We ran DFT-PBEsol on Cd2SeTe (Cm) and found that its volume of the unit cell is 498.4 Å³, its number of formula units Z is 4 and its volume per atom is 31.15 Å³.
When In2 S3 (R-3c) is calculated with MACE-MPA-0 (machine-learned potential), the volume of the unit cell (hexagonal axes) is 678.8 Å³, the number of formula units Z is 6 and the volume per atom is 22.63 Å³.
We ran DFT (r2SCAN) on F3 O3 P1 Sr2 (Cc) and found that its volume of the unit cell (36 atoms) is 506.5 Å³ and its volume per atom is 14.07 Å³.
We ran DFT (r2SCAN) on ordered Mg2RhGa0.5Al0.5 (P-6m2) and found that its volume of the unit cell is 139.9 Å³ and its number of atoms in the cell is 8.
We ran MACE-MPA-0+D3(BJ) (machine-learned potential) on H2O (Cmc21) and found that its volume of the unit cell is 229.6 Å³ and its number of atoms in the cell is 24.
When Au2 Cs1 Se4 Ta1 (P2) is calculated with DFT (r2SCAN), the volume of the unit cell is 270.6 Å³ and the number of formula units Z is 1.
When Cu3 O4 Ru1 (C2/m) is calculated with DFT (r2SCAN), the volume of the unit cell is 363.2 Å³ and the number of formula units Z is 4.
We ran GFN1-xTB (tight binding) on TiO2 (P63/mmc) and found that its volume of the unit cell (Z = 4) is 254.3 Å³ and its volume per atom is 21.19 Å³.
We ran DFT (r2SCAN) on In1 Se2 Ta1 (P-6m2) and found that its volume of the unit cell is 95.48 Å³, its number of atoms in the cell is 4 and its volume per atom is 23.87 Å³.
We ran r2SCAN+rVV10 on Ca2BiI (I41/amd) and found that its volume of the unit cell is 550.7 Å³ and its number of atoms in the cell is 16.
We ran hybrid DFT (HSE06) on Cd1 Li2 Te5 Y2 (P3m1) and found that its volume of the unit cell (10 atoms) is 312.2 Å³.
We ran SevenNet-l3i5 (machine-learned potential) on MgPtZn (F-43m) and found that its volume of the unit cell (12 atoms) is 229.5 Å³.
When O5 Sn1 W1 (Amm2) is calculated with DFT-PBEsol, the volume of the unit cell (14 atoms) is 195.7 Å³.
When K1 Nb1 O2 (P63/mmc) is calculated with r2SCANh, the volume of the unit cell is 100.2 Å³ and the number of formula units Z is 2.
When Ca2 S2 Se1 (C2/m) is calculated with DFT-PBEsol, the volume of the unit cell is 230.9 Å³ and the number of atoms in the cell is 10.
When Hf1 S1 Se7 Sn3 (P3m1) is calculated with r2SCAN+D3(BJ)-ATM+SOC, the volume of the unit cell (Z = 1) is 310.3 Å³.